{"formula": "Ag6In2Sn", "sg": "P-1", "xc": "r2SCAN", "N(EF) [per eV per atom]": 0.25}
{"formula": "La2Rh2Ir3B4", "sg": "Fmmm", "xc": "r2SCAN", "N(EF) [per eV per atom]": 0.27}
{"formula": "ordered SrSn0.5Si0.5", "sg": "Amm2", "xc": "r2SCAN", "N(EF) [per eV per atom]": 0.32}
{"formula": "Sc2NiIr5B2", "sg": "P4/mbm", "xc": "r2SCAN", "N(EF) [per eV per atom]": 0.31}